Calculated properties

formula & space group & functional & remark & total magnetic moment per formula unit [μB] \\
\hline
CoMn2VO6 & R3 & DFT (PBEsol) & doubtful & 0.00 \\
VFe$_{2}$Sn & Fm$\bar{3}$m & revPBE & not the ground state & 0.97 \\
LiMnO2 & P21/c & r²SCAN+U & - & 0.00 \\
MgNiO$_{2}$ & C2/m & WC+U & - & 2.0 \\
Sc$_{7}$O$_{6}$N$_{2}$ & Cmcm & r2SCAN meta-GGA & - & 0.00 \\
SnSiO$_{4}$ & Cc & r2SCAN meta-GGA & - & 0.00 \\
Sr2InTaO6 & P21/c & r2SCAN meta-GGA & - & 0.00 \\
Y2Co3Ru3B4 & P2/m & r2SCAN meta-GGA & - & 0.99 \\